With hybrid DFT (HSE06), we obtain for LaPtSbO6 [P-31c] a conventional cell volume (Z = 2) of 249.2 Å³ and a volume per atom of 13.85 Å³.
With DFT (LDA), we obtain for Mo3NiB3 [Cmcm] a conventional cell volume of 278.0 Å³, a number of formula units Z of 4 and a volume per atom of 9.930 Å³.
Calculations on TeMoO6 [Pmm2] with DFT-PBE yield a conventional cell volume (Z = 1) of 112.6 Å³.
With mBEEF, we obtain for tetragonal LuLF a conventional cell volume (Z = 4) of 274.8 Å³.